Computed values

r2SCAN+rVV10 run on demicheleite-(Cl) (bismuth thiochloride) in Pnma, no. 62 finished: phonon contribution to the Helmholtz free energy (T = 50 K) = 27 meV per atom, phonon contribution to the Helmholtz free energy (T = 100 K) = 21 meV per atom, phonon contribution to the Helmholtz free energy (T = 200 K) = -3 meV per atom, phonon contribution to the Helmholtz free energy (T = 298 K) = -38 meV per atom, phonon contribution to the Helmholtz free energy (T = 600 K) = -188 meV per atom, phonon contribution to the Helmholtz free energy (T = 1000 K) = -446 meV per atom
r2SCAN run on Nb3Mn8Ir in P3m1 finished: avg. Bader vol. (Nb) = 15.6 Å3, avg. Bader vol. (Mn) = 12.8 Å3, avg. Bader vol. (Ir) = 21.9 Å3
r2SCAN+U and HSE06 run on Rb2KCoF6 in C2/m, no. 12 (remark: has imaginary modes) finished: frequency of the highest polar LO mode = 554 cm^-1
r2SCAN+rVV10 run on SrCaTe2 in R-3m, no. 166 finished: bulk-to-shear modulus ratio = 1.56, longitudinal wave velocity = 3.96 km/s, S-wave velocity VS = 2.33 km/s, mean sound velocity vm = 2.58 km/s, θD = 236 K, κL,min = 0.45 W/m-K
r2SCAN run on Ni3Pd2AuSe8 in R3m, no. 160 finished: enthalpy of formation = -0.29 eV atom⁻¹
r2SCAN+SOC run on DyNiBi in F-43m, no. 216, hole carriers (remark: The undoped crystal's own electrons and holes change the coefficient by 10 μV/K or more up to 10¹⁸ per cm³ at 300 K, up to 10¹⁹ at 600 K and up to 10²⁰ at 900 K, and the second set's often at heavier doping and lower temperature too. Those values, of which some even have their sign reversed, hang on the gap, and on giving electrons and holes the same relaxation time. In the DFT code and without spin-orbit coupling, HSE06 gives these bands a gap of 0.31 eV) finished: thermoelectric power at 600 K and a carrier density of 1e+18 cm⁻³ = 22 μV/K, thermoelectric power at 600 K and a carrier density of 1e+19 cm⁻³ = 150 μV/K, thermoelectric power at 600 K and a carrier density of 1e+20 cm⁻³ = 162 μV/K, thermoelectric power at 600 K and a carrier density of 1e+21 cm⁻³ = 55 μV/K
r2SCAN run on strontium-intercalated graphite (SrC6) finished: interband ε2 at 3 eV = 1.7, interband ε2 at 5 eV = 2.0
r2SCAN+rVV10 run on C6H12CaN4O9S2 in P-1, no. 2 finished: minimum oxygen–hydrogen bond distance d_min = 0.97 Å, minimum nitrogen–hydrogen bond distance d_min = 1.02 Å, minimum carbon–hydrogen bond distance d_min = 1.07 Å, minimum carbon–nitrogen bond distance d_min = 1.33 Å, shortest C–C distance = 1.38 Å, minimum oxygen–sulfur bond distance d_min = 1.45 Å
r2SCAN+rVV10 run on CsTl2TmCl6 in R3, no. 146 finished: energy separation between the two highest valence bands = 0.17 eV
r2SCAN run on CdBeS2 in Pna21, no. 33 finished: phonon contribution to the Helmholtz free energy (T = 50 K) = 51 meV per atom, phonon contribution to the Helmholtz free energy (T = 100 K) = 48 meV per atom, phonon contribution to the Helmholtz free energy (T = 200 K) = 35 meV per atom, phonon contribution to the Helmholtz free energy (T = 298 K) = 13 meV per atom, phonon contribution to the Helmholtz free energy (T = 600 K) = -94 meV per atom, phonon contribution to the Helmholtz free energy (T = 1000 K) = -293 meV per atom
r2SCAN run on HfZrAuN in Cmcm, no. 63 finished: interband ε2 at 3 eV = 12, interband ε2 at 5 eV = 8.5
r2SCAN+rVV10 run on Rb2DyErSe4 in P2/m, no. 10 finished: a-axis hole mass mh,a = 0.50 m₀, effective mass of holes in the b direction = 0.50 m₀, out-of-plane hole effective mass (⊥ ab) = 3.5 m₀